Calculated properties

rhombohedral BaHgSe2 in #166 by PBE → unit cell volume (hexagonal axes) 547.5 Å³, number of atoms in the cell 12
orthorhombic Sr2CdSb2 in #36 by HSE06 → unit cell volume 681.4 Å³, number of formula units Z 4, volume per atom 34.07 Å³
rhombohedral LiYS2 in #166 by PBEsol → unit cell volume (hexagonal axes) 235.2 Å³, number of formula units Z 3
orthorhombic Rb2TlPO4 in #44 by r²SCAN → unit cell volume 302.8 Å³, number of atoms in the cell 16
trigonal CsSc6Te8 in #147 by r²SCAN → unit cell volume 459.6 Å³, number of atoms in the cell 15
TlAgP2S6 in P-31c by r2SCAN+rVV10 → unit cell volume 437.8 Å³, number of atoms in the cell 20
hexagonal LiBaPdH3 in #194 by MACE-MPA-0 (machine-learned potential) → unit cell volume 177.3 Å³, number of atoms in the cell 12
monoclinic InTaTe4 in #13 by HSE06 → unit cell volume 377.2 Å³, number of atoms in the cell 12
hexagonal SrGaSn in #194 by r²SCAN → unit cell volume (12 atoms) 341.0 Å³
monoclinic Sc3SbTe2 in #15 by r²SCAN → unit cell volume (24 atoms) 615.2 Å³
monoclinic Nb4Ge3Sn in #6 by PBEsol → unit cell volume (8 atoms) 149.6 Å³
Rb3Ag3Sb2 in R-3m by OFR2 → unit cell volume (hexagonal axes) 782.3 Å³, number of atoms in the cell 24
hexagonal boron arsenide (BAs) in #194 by LDA → unit cell volume 70.56 Å³, number of atoms in the cell 4
ReMoO6 in P4/mnc by LDA → unit cell volume 209.6 Å³, number of atoms in the cell 16
L10 iron platinum in #123 by PBEsol → unit cell volume (2 atoms) 26.84 Å³
hexagonal calcium zirconium selenide (CaZrSe3) in #194 by r2SCAN+rVV10 → unit cell volume 265.6 Å³, number of atoms in the cell 10, volume per atom 26.56 Å³
COTe in R3m by optB88-vdW → unit cell volume (hexagonal axes) 241.1 Å³, number of formula units Z 3
orthorhombic (H3O)Fe(AsF6)2F in #62 by r2SCAN+U+rVV10 → unit cell volume (Z = 4) 908.8 Å³
rhombohedral Cd3HgS4 in #160 by r2SCAN0 → unit cell volume (hexagonal axes) 605.8 Å³, number of atoms in the cell 24
monoclinic NaGeAs3 in #11 by r2SCAN+rVV10 → unit cell volume 241.3 Å³, number of atoms in the cell 10
MnS in P-3m1 by r2SCAN+rVV10 → unit cell volume (Z = 2) 80.08 Å³, volume per atom 20.02 Å³
YPtP in P-6m2 by r²SCAN → unit cell volume 57.09 Å³, number of atoms in the cell 3
Ti3Ni12Ga in P-6m2 by r²SCAN → unit cell volume 180.6 Å³, number of formula units Z 1
orthorhombic calcium metatantalate (CaTa2O6) in #71 by r²SCAN → unit cell volume 470.5 Å³, number of formula units Z 4, volume per atom 13.07 Å³
cubic Mg4Co3PtSb4 in #215 by HSE06 → unit cell volume (12 atoms) 222.0 Å³
cubic CoAl2 in #225 by PBEsol → unit cell volume (Z = 4) 176.1 Å³, volume per atom 14.67 Å³
rhombohedral NiCu4Al2 in #160 by MACE-MPA-0 (machine-learned potential) → unit cell volume (hexagonal axes, 21 atoms) 264.7 Å³, volume per atom 12.60 Å³
hexagonal Ti4S5 in #194 by r2SCAN+rVV10 → unit cell volume (Z = 2) 291.8 Å³
cubic CaPt4Ge12 in #204 by r²SCAN → unit cell volume (Z = 2) 649.1 Å³
BaScZn2Ge2 in P-3m1 by PBEsol → unit cell volume (6 atoms) 127.7 Å³
tetragonal CuIn4 in #139 by SevenNet-l3i5 (machine-learned potential) → unit cell volume (10 atoms) 238.3 Å³
cubic LaYRuPd in #216 by PET-OMat-S (machine-learned potential) → unit cell volume (16 atoms) 355.5 Å³